With rVV10, we obtain for monoclinic H₂HgF₄ (space group C2/m, #12) (at 3 GPa) a lowest zone-centre optic mode frequency (negative when imaginary) of 91.07 cm-1.